PET-OMat-S (machine-learned potential) gives PbHfS3 (space group R-3c) a volume of the conventional unit cell (hexagonal axes) of 708.8 Å³, a number of formula units Z of 6 and a volume per atom of 23.63 Å³.

PBEsol predicts that Sr₂Ga₂Bi (space group Cmmm) has a volume of the conventional unit cell (10 atoms) of 284.3 Å³.

PBEsol predicts that ZrVAg (space group P4/nmm) has a volume of the conventional unit cell of 103.4 Å³ and a number of atoms in the cell of 6.

PBE gives TaVO₅ (space group Cmmm) a volume of the conventional unit cell (Z = 4) of 491.8 Å³.